| compound | space group | method | remark | total magnetic moment per formula unit [μB] |
|---|---|---|---|---|
| tetragonal Cs2MnF2Cl4 | I4/mmm | HISS | other calculations of this phase find no net moment | 3.00 |